monoclinic Cs₂HgBiH (space group P2₁/m, No. 11)
functional: r2SCAN+rVV10
average Bader volume per Cs atom: 43.3 Å^3
average Bader volume per Hg atom: 33.9 Å^3
average Bader volume per Bi atom: 55.6 Å^3
average Bader volume per H atom: 14.6 Å^3

monoclinic Rb₃U₂NpSe₆ (space group C2/m, No. 12)
functional: r2SCAN+rVV10
average Bader volume per Rb atom: 28.6 Å^3
average Bader volume per U atom: 23.0 Å^3
average Bader volume per Np atom: 22.7 Å^3
average Bader volume per Se atom: 38.4 Å^3

tetragonal NaZn₂AlSe₄ (space group I-42m, No. 121)
functional: r2SCAN+rVV10
average Bader volume per Na atom: 9.6 Å^3
average Bader volume per Zn atom: 15.2 Å^3
average Bader volume per Al atom: 6.1 Å^3
average Bader volume per Se atom: 36.8 Å^3

orthorhombic Na₂CaCdSb₂ (space group Pmc2₁, No. 26)
functional: r2SCAN+rVV10
average Bader volume per Na atom: 10.7 Å^3
average Bader volume per Ca atom: 15.6 Å^3
average Bader volume per Cd atom: 25.7 Å^3
average Bader volume per Sb atom: 51.1 Å^3